Calculated properties

[DFT-HSE06] HfZr3O8 (space group I-42m), Nb on Zr's site, site 4d at 0 0.5 0.25: trap level Et − Ev (+1/0) = 3.91 eV, trap depth Ec − Et (+1/0) = 1.93 eV, trap level Et − Ev (0/−1) = 4.44 eV, trap depth Ec − Et (0/−1) = 1.39 eV
[DFT-r2SCAN] ordered In0.25Ga0.75Sb (space group P-43m, No. 215): minimum optical phonon frequency ω_min at the Γ point (imaginary modes negative) = 33.52 cm-1, Tr(κL)/3 at room temperature = 18.52 W/m·K, lattice thermal conductivity (κxx + κyy + κzz)/3 at room temperature with one isotope per element = 18.77 W/m·K
[PET-OMat-S (machine-learned potential)] LuAgCuAl (space group F-43m, No. 216): volume per atom = 18 Å3/atom
[DFT-HSE06] Mg2ScTaN4 (space group P2/m): computed smallest direct gap = 1.38 eV, computed band-gap energy (incl. SOC) = 1.38 eV, computed direct band gap with SOC = 1.38 eV
[r2SCAN+rVV10] Cs2PdSe2 (space group Immm, No. 71): computed E_gap = 1.1 eV
[SCAN+rVV10] MgScZnGa (space group Pmmm, No. 47): volume per atom = 18 Å3/atom
[SevenNet-0 (machine-learned potential)] CoRh2Se4 (space group Fd-3m, No. 227): bulk elastic modulus = 85 GPa
[DFT-r2SCAN] ZnNbF6 (space group P-1, No. 2): volume per atom = 14 Å3/atom
[B3LYP] Sc2InGa2N5 (space group P-1, No. 2), P-1 ordering, 56% unlike pairs (remark: doubtful: it includes the strain energy of another functional's geometry): ΔE relative to the C2/m configuration = -0.913 meV atom⁻¹
[r2SCAN+D3(BJ)] Hf2ZrSn2S10 (space group Cm, No. 8), two-dimensional structure, 2-layer: cleavage energy = 0.3 J/m²
[DFT-r2SCAN] Zr5N2 (20-1) (space group C2/c, No. 15), top layer half a layer of N, then 2 Zr: mean of the two principal surface stresses (tension positive) = 1.1 N/m
[r2SCAN+rVV10] PbBi6S10 (space group R-3m): density of states effective mass for electrons = 0.45 m_0, effective DOS Nc (T = 300 K) = 7.5e+18 per cm³, energy separation to the next conduction band = 0.02 eV, effective mass of holes = 0.98 m_0, DOS effective mass m*_DOS (holes) = 0.85 m_0, valence band effective density of states Nv at room temperature = 2e+19 per cm³
[DFT-HSE06] SiGeSb (space group P-3m1, No. 164): computed E_gap = 0.0 eV
[HSE06+SOC] BN (space group Fmm2), electrons: thermopower S with 1e+18 carriers/cm³ at 600 K = -538 uV/K, thermopower S with 1e+19 carriers/cm³ at 600 K = -341 uV/K, thermopower S with 1e+20 carriers/cm³ at 600 K = -159 uV/K, thermopower S with 1e+21 carriers/cm³ at 600 K = -47 uV/K
[DFT-HSE06] Cu2ZnGeTeS3 (010) (space group Cm, No. 8), top layer Cu, then S, from the bulk band edges: VBM depth below vacuum = 6.0 eV
[HISS] CsCl-type RhIn, +1.6% (110) biaxial strain (remark: without LO-TO splitting): highest optical phonon frequency at Γ = 189 cm-1
[DFT-HSE06] Ga8BiAs7 (space group F-43m, No. 216), Ga 2p3/2 core electrons: binding energy with respect to the top of the valence band = 1113.95 eV
[r2SCAN+rVV10] Cs3La3UTe8 (space group R-3m): formation energy relative to the convex hull = 33 meV atom⁻¹, crystal binding energy relative to isolated atoms = 4.32 eV/atom, crystal density = 5.12 g/cm^3, formation energy per atom including spin-orbit coupling = -1.579 eV/atom
[r2SCAN+rVV10] Rb3InNp3S8 (space group R-3m): magnetization M = 0.7 μB/atom
[HSE06+SOC] CaAg2SnS4 (space group I-42m, No. 121), hole-type charge carriers: thermopower S with 1e+18 carriers/cm³ at room temperature = 607 uV/K, thermopower S with 1e+19 carriers/cm³ at room temperature = 411 uV/K, thermopower S with 1e+20 carriers/cm³ at room temperature = 229 uV/K, thermopower S with 1e+21 carriers/cm³ at room temperature = 98 uV/K
[r2SCAN+rVV10 with HSE06 band edges] Cmcm Y3Ge4(001) on Cmc21 Ge2ON2(100) (remark: this method failed a lab check: a barrier's change between two metals on one substrate): n-type SBH = 1.07 eV, p-type SBH = 3.39 eV
[DFT-HSE06] TiRuPdGa (space group I-4m2, No. 119): elastic-constant Debye temperature TD = 427.7 K
[r2SCAN+rVV10] ordered Ba0.2Ca0.8Se (space group C2/m, No. 12), for T = 600 K: frequency ω at which the normalized cumulative κL reaches 50% = 51 cm-1, frequency ω at which the normalized cumulative κL reaches 90% = 117 cm-1
[DFT-r2SCAN] Ni2CoSe4 (space group P-1, No. 2): principal EFG component Vzz at the Ni site = -2.67 ×10²¹ V/m², ηQ(Ni) = 0.88, magnitude of CQ(Ni) = 10.5 MHz, highest nuclear quadrupole resonance frequency of nickel = 5.87 MHz, principal EFG component Vzz at the Co site = -1.17 ×10²¹ V/m², ηQ(Co) = 0.89